Y2NiAs2 in P63/mmc
functional: DFT (PBE)
net moment m per formula unit: 0.00 μ_B

SrRuTeO6 in P312
functional: r2SCAN+rVV10
remark: other calculations of this phase find no net moment
net moment m per formula unit: 2.00 μ_B

RhPd2In3 in P4/mmm
functional: DFT (r2SCAN)
net moment m per formula unit: 0.13 μ_B

Ca23CdZr4O32 in Cmmm
functional: r2SCAN0
net moment m per formula unit: 0.00 μ_B

CuCoF3 in Pmn21
functional: r2SCAN+U
net moment m per formula unit: 0.00 μ_B

Ti2VS2Se4 in P3m1
functional: HSE06+D3(BJ)
remark: another spin order may be lower
net moment m per formula unit: 1.03 μ_B

LiCrO(AsO4) in Pc
functional: r2SCAN+U
remark: the magnetic order is undecided
net moment m per formula unit: 2.0 μ_B

Ca3V2Si4O14 in C2/c
functional: r2SCAN+U
net moment m per formula unit: 0.00 μ_B

Fe2Te3O12 in P21/c
functional: HISS
remark: not the ground state
net moment m per formula unit: 10.00 μ_B

FeRhIr2 in C2/m
functional: DFT (r2SCAN)
net moment m per formula unit: 0.00 μ_B

Cs2SrTa2O7 in I4/mmm
functional: DFT (r2SCAN)
net moment m per formula unit: 0.00 μ_B

Mg2ZnNiF8 in P-1
functional: DFT (PBEsol)
remark: another spin order may be lower
net moment m per formula unit: 2.00 μ_B

Zr2Fe3Ga in P63/mmc
functional: revTPSS
remark: other calculations of this phase find no net moment
net moment m per formula unit: 3.77 μ_B

Zn3SbBr3 in Pm
functional: rev-vdW-DF2
net moment m per formula unit: 0.00 μ_B

Mn3TeO6 in R-3
functional: r2SCAN+U
net moment m per formula unit: 0.00 μ_B

Rb12Cu4ZnNb6Te24 in C2
functional: r2SCAN+rVV10
net moment m per formula unit: 0.32 μ_B

Fe3MnPtNi in P4mm
functional: DFT (PBEsol)
remark: doubtful; another spin order may be lower
net moment m per formula unit: 6.06 μ_B

NiCrO4 in Cmcm
functional: r2SCAN+U
net moment m per formula unit: 0.00 μ_B

KIr2O3(OH) in R-3m
functional: DFT (r2SCAN)
net moment m per formula unit: 0.00 μ_B

Ag5NiF8 in R-3m
functional: DFT (r2SCAN)
remark: another spin order may be lower
net moment m per formula unit: 3.00 μ_B

YCr5Fe7 in Imm2
functional: DFT (PBE)
net moment m per formula unit: 8.07 μ_B

TaVW4C3 in Cm
functional: DFT (r2SCAN)
net moment m per formula unit: 0.00 μ_B

LaCuNb2O7Cl in P4/mmm
functional: r2SCAN+U
net moment m per formula unit: 0.00 μ_B

Ti3Co5 in Im-3m
functional: PW91
net moment m per formula unit: 2.62 μ_B

Ti2CoCu in P4mm
functional: DFT (PBE)
remark: another spin order may be lower
net moment m per formula unit: 0.77 μ_B

MnAl2O4 spinel in Fd-3m
functional: DFT (r2SCAN)
net moment m per formula unit: 0.00 μ_B

Sc4CoNi2Pt in R-3m
functional: DFT (r2SCAN)
net moment m per formula unit: 0.00 μ_B

FeSc2AlO6 in P-6m2
functional: r2SCAN+U
net moment m per formula unit: 0.00 μ_B

PbGeCl2F2 in Cm
functional: DFT (r2SCAN)
net moment m per formula unit: 0.00 μ_B

SrGaGeH in P3m1
functional: DFT (r2SCAN)
net moment m per formula unit: 0.00 μ_B

Ti2V10W3Ag5 in P4/nmm
functional: DFT (r2SCAN)
net moment m per formula unit: 0.00 μ_B

cubic VO
functional: HSE06+D3
remark: in its own antiferromagnetic order
net moment m per formula unit: 0.00 μ_B